BaAgBiS3 (P21/m); MACE-MPA-0+D3(BJ) (machine-learned potential); unit-cell volume (12 atoms): 310.6 Å³; volume per atom: 25.88 Å³